Calculated properties

AlGaTe2 [#187], missing tellurium atom, 2i, frac. coords. 2/3 1/3 0.14 by r2SCAN+rVV10 with HSE06 band edges (remark: further charges may be stable) → unpaired electron count at charge 0 0.00, unpaired electron count at charge -1 1
Pt8LaBaB2 [#191] by DFT (r2SCAN) → magnitude of CQ(La) 92.8 MHz, highest La NQR frequency 19.9 MHz, quadrupole asymmetry parameter for boron 0.00
SnB2S4 [P21/c] by DFT (r2SCAN) → mean Bader charge on tin atoms 1.14 e, mean Bader charge on boron atoms 1.64 e, mean Bader charge on sulfur atoms -1.10 e
V8Fe [I4/mmm] by DFT (r2SCAN) → plasma frequency 5.30 eV, root mean square (RMS) electron velocity on the Fermi surface 3.60 ×10⁵ m/s, ρ0λ product 7.06 ×10⁻¹⁶ Ω m², lowest plasma frequency ωp 4.63 eV, largest principal value of ωp 6.43 eV, product of resistivity and electron mean free path along the most favourable axis 4.50 ×10⁻¹⁶ Ω m²
CuCr5Se8 [F-43m] by DFT (r2SCAN) → mass per unit volume 5.50 g/cm^3
Cu2In2TeS3 [C2] by DFT (r2SCAN) → average self-force constant of Cu 55 N/m, average self-force constant of In 137 N/m, average self-force constant of Te 133 N/m, average self-force constant of S 131 N/m
BAl2As3 [#156] by DFT (PBEsol) → formation energy per atom -0.10 eV per atom
Rb2Pt3ZrS6 [Fmmm] by DFT (r2SCAN) → mean Bader charge on rubidium atoms 0.86 e, mean Bader charge on platinum atoms 0.16 e, mean Bader charge on zirconium atoms 2.13 e, mean Bader charge on sulfur atoms -0.72 e
Cs3Gd2Cl9 [P-3m1] by r2SCAN+rVV10 → magnetic moment 0.00 μB/atom
Rh4TiLa2As3 [#115] by DFT (r2SCAN) (remark: metallic, and in good metals electrons carry most of the heat) → B/G 2.87, compressional wave velocity 4.93 km/s, transverse speed of sound 2.41 km/s, Debye sound velocity vD 2.70 km/s, ΘD 304 K, minimal lattice thermal conductivity (k_min) 0.77 W m⁻¹ K⁻¹
LaPTe, (010)-oriented slab, film thickness ~8 Å, plane indexed on the ordered lattice, S replacing the outermost Te atoms by DFT (r2SCAN) → ionisation energy 4.08 eV
Sr3GdSb3 [Cc] by r2SCAN+rVV10 → largest spin magnetic moment in an atom-centered sphere 7.08 Bohr magnetons, splitting between spin-up and spin-down bands averaged over the top 1 eV of filled states 0.013 eV, average spin splitting in the lowest 1 eV of unoccupied states 0.021 eV, stabilization energy of the best altermagnetic state over the best competing magnetic state 0.3 meV per magnetic atom